Calculated properties

cubic SnSi3C4 (No. 215)
functional: DFT (PBE)
cell volume V: 94.54 Å³
number of formula units Z: 1

MnFeRh2 (P4/mmm)
functional: DFT (PBEsol)
cell volume V (4 atoms): 52.12 Å³

orthorhombic URb2F6 (No. 71)
functional: r²SCAN+U
cell volume V: 341.1 Å³
number of atoms in the cell: 18

orthorhombic Zn2La2O5 (No. 62)
functional: r2SCAN meta-GGA
cell volume V: 500.0 Å³
number of formula units Z: 4
volume per atom: 13.89 Å³

monoclinic GaAuPd2O5 (No. 6)
functional: r2SCAN meta-GGA
cell volume V (18 atoms): 230.2 Å³

hexagonal Ta2N (No. 194)
functional: r²SCAN+rVV10
cell volume V (Z = 2): 79.83 Å³

rhombohedral ordered CdS0.8Te0.2 (No. 160)
functional: Stillinger-Weber (force field)
cell volume V (hexagonal axes, 30 atoms): 793.9 Å³

tetragonal CuPt4CoFe2 (No. 99)
functional: r2SCAN meta-GGA
cell volume V (Z = 1): 109.2 Å³

tetragonal CoMg3O4 (No. 139)
functional: r²SCAN+U
cell volume V: 150.2 Å³
number of formula units Z: 2
volume per atom: 9.390 Å³

hexagonal TlYSeTe (No. 187)
functional: DFT (PBEsol)
cell volume V: 242.1 Å³
number of formula units Z: 2

hexagonal Al3Pd2La (No. 191)
functional: DFT (PBEsol)
cell volume V (Z = 1): 109.3 Å³

orthorhombic LuSeCl (No. 59)
functional: r2SCAN meta-GGA
cell volume V (Z = 2): 169.6 Å³

hexagonal MgFrI3 (No. 194)
functional: HSE06 hybrid DFT
cell volume V: 435.0 Å³
number of formula units Z: 2

hexagonal Al5CuRu4 (No. 187)
functional: r²SCAN+SOC
cell volume V: 138.2 Å³
number of formula units Z: 1

hexagonal TcBaO3
functional: r2SCAN meta-GGA
cell volume V: 407.1 Å³
number of atoms in the cell: 30

L12 Ir3Ta (No. 221)
functional: r2SCAN meta-GGA
cell volume V: 59.24 Å³
number of atoms in the cell: 4
volume per atom: 14.81 Å³